## Pb4S2SeTe [I-4m2]
MS-B86bl results
remark: doubtful: the gap is so narrow that the bands may be inverted
hole mass (harmonic mean over directions): 0.113 m_e

## antiperovskite Mn3ZnN [Pm-3m]
PET-OMat-S (machine-learned potential) results
lowest optical phonon at the zone centre (negative if imaginary): 181.7 cm⁻¹

## VCr2Ir3 intermetallic [Cmmm]
DFT-r2SCAN results
quadrupole coupling size (Cr): 2.92 MHz
highest NQR line (Cr): 1.55 MHz

## La3YAl8 intermetallic [P3m1]
DFT-r2SCAN results
plasma frequency: 3.36 eV
rms Fermi velocity: 3.80 ×10⁵ m/s
resistivity times mean free path: 18.3 ×10⁻¹⁶ Ω m²
lowest plasma frequency: 3.24 eV
highest plasma frequency: 3.58 eV
resistivity times mean free path along best axis: 16.2 ×10⁻¹⁶ Ω m²

## calcium rhenium oxide Ca11Re4O24 [I41]
DFT-r2SCAN results
net spin moment (with spin-orbit coupling): 1.86 μB per formula unit

## Sm2NiMnO6 [P21/c], at 300 K
r2SCAN+U results
frequency below which heat is carried (50%): 57 cm-1
frequency below which heat is carried (90%): 155 cm-1

## barium yttrium sulfide BaY2S4 [Cmcm]
r2SCAN and r2SCAN+rVV10 results
highest polar longitudinal frequency: 365 cm-1

## SrHfO3(010) [Pnma] on a Rh(100) [Fm-3m] substrate
r2SCAN+rVV10 results
remark: this method missed its lab check
static permittivity of the film along the normal: 28.6